Cr1 Mg1 O7 P2 (C2, monoclinic) by r2SCAN+U and HSE06 → static dielectric constant κ 11.7
Ni1 O10 Te2 V2 (P-1, triclinic) by r2SCAN+U → B/G 1.21, P-wave velocity V_P 5.18 km s⁻¹, transverse wave speed c_T 3.24 km s⁻¹, mean sound velocity v_m 3.57 km s⁻¹, Θ_D 466 K, theoretical minimum κ_L 1.2 W/(m·K)
H1 Na1 Sb2 Sr3 (Immm, orthorhombic) by HSE06 hybrid DFT → calculated E_g 1.47 eV
Br2 Cl4 Cs2 Ir1(100) slab (I4/mmm, tetragonal), slab thickness = 14.8 Å by HSE12 (remark: doubtful: this k-mesh is coarse for a metal) → E_vac − E_VBM 7.40 eV
Cu2 Lu1 O4 (I41/a, tetragonal) by r2SCAN shifted to the HSE06 gap → calculated onset–gap separation (E_onset − E_gap) 0.05 eV, direct absorption edge (α = 10 μm⁻¹) 1.95 eV, direct absorption coefficient at 589 nm 16 per μm, maximum theoretical PV efficiency for a 0.5-micrometer-thick absorber (direct absorption only) 21.1 %
elpasolite K2NaAlF6, electrons as charge carriers by HSE06+SOC → peak thermoelectric power factor per relaxation time at 300 K 3.1 ×10¹⁰ W/(m K² s), peak thermoelectric power factor per relaxation time at 600 K 8.6 ×10¹⁰ W/(m K² s), peak thermoelectric power factor per relaxation time at 900 K 16 ×10¹⁰ W/(m K² s)
Pt3 Se8 Ta2 (Pbam, orthorhombic), self-trapped hole polaron by r2SCAN meta-GGA (remark: no self-trapped carrier was found) → polaron stabilization energy 0.00 eV
FeCoAlSi (Pmmm) by r2SCAN meta-GGA → average Co spin magnetic moment within the atomic sphere 0.41 μB
Al1 Nb4 Ru5 (P4/mmm, tetragonal) by r2SCAN meta-GGA → interband part of Im ε(ω) at a photon energy of 3 eV 29, interband part of Im ε(ω) at a photon energy of 5 eV 17
AgBrF5 (P-1) by r2SCAN+rVV10 shifted to the HSE06 gap → calculated onset–gap separation (E_onset − E_gap) 0.07 eV, direct absorption edge (α = 10 μm⁻¹) 2.54 eV, direct absorption coefficient at 589 nm 0.00 per μm, maximum theoretical PV efficiency for a 0.5-micrometer-thick absorber (direct absorption only) 11.3 %
Co1 La4 Ni2 (C2/m, monoclinic) by r2SCAN meta-GGA → mean Bader atomic volume of lanthanum 28.4 Å³, mean Bader atomic volume of cobalt 21.4 Å³, mean Bader atomic volume of nickel 23.5 Å³
Cs1 I1 O6 V1 (P312, trigonal) by r2SCAN meta-GGA → E_above_hull 100 meV per atom, cohesive energy of the solid 4.07 eV/atom, density ρ 4.35 g/cc, E_form (SOC) -1.434 eV/atom
Ag2 S1 Te1 (Cmc21, orthorhombic) by HSE06 hybrid DFT → calculated band gap in the presence of spin-orbit coupling 0.00 eV
Ag5 F1 (Cm, monoclinic) by r2SCAN meta-GGA → Ag 4d orbital occupancy per atom 9.9, occupied Ag 4d band center relative to the Fermi level -4.37 eV, F 2p orbital occupancy per atom 5.7, occupied F 2p band center relative to the Fermi level -4.96 eV
Bi (0001) coating on W2C (111) by r2SCAN+rVV10 → work of interfacial separation per unit area 1.94 J/m2, adhesion energy W_ad (capped at twice the metal's surface energy) 0.622 J/m2, Young–Dupré contact angle 0 deg, interfacial separation 1.39 Å
YCo2GaC (Cmcm) by r2SCAN meta-GGA → shear modulus of elasticity 72.2 GPa, Young's modulus 185 GPa, Poisson coefficient 0.28, density ρ 7.01 g/cc, bulk modulus B 140 GPa, A_U 0.32
Co7Ni5 (Pmm2), neutral Co vacancy (site 1 of 5), 36-atom cell, Ni-rich by GGA-PBEsol → E_form 1.89 eV
ordered ferroelectric HfZrO4 (Pc, monoclinic), interstitial Pd diffusion, +2 charge state by r2SCAN meta-GGA → migration barrier E_m in the [1 0 0] direction 2.02 eV, upper-bound estimate of the (0 1 0) in-plane migration energy barrier 2.07 eV, upper bound on the 3D migration barrier 3.72 eV
Cu2 F8 Zr1(011) slab (I222, orthorhombic), top layer F, then CuF by r2SCAN meta-GGA → E_surf 0.54 J/m2
Ba2 Fe2 Li1 N3 (C2/c, monoclinic) by r2SCAN meta-GGA → √⟨u_a²⟩ of Li at 298 K 0.126 Å, rms displacement of Li along the b axis at 298 K 0.131 Å, 298 K rms displacement ⟨u_c²⟩^(1/2) of lithium atoms 0.118 Å, √⟨u_a²⟩ of Ba at 298 K 0.096 Å, rms displacement of Ba along the b axis at 298 K 0.090 Å, 298 K rms displacement ⟨u_c²⟩^(1/2) of barium atoms 0.098 Å
P1 S4 Se3 Y8 (R-3m, rhombohedral) by r2SCAN meta-GGA → interband part of Im ε(ω) at a photon energy of 3 eV 2.0, interband part of Im ε(ω) at a photon energy of 5 eV 5.3
In1 Mg1 Sc2 (Pmmm, orthorhombic) by MACE-MPA-0 (machine-learned potential) → lowest q = 0 optical phonon frequency ν_opt (minus sign if imaginary) 105.1 cm-1
Ge5 Y3 (P-62c, hexagonal) by r2SCAN meta-GGA → real part of the relative permittivity at 633 nm 4.1, ε″(633 nm) 26
Bi2 O9 Sr1 Ta2 (Aea2, orthorhombic) by r2SCAN meta-GGA → calculated minimum direct band gap 2.87 eV, calculated band gap in the presence of spin-orbit coupling 2.84 eV; vs experimental value: Bi2 O9 Sr1 Ta2 (Cmc21): band gap 3.94 eV (photoconductivity)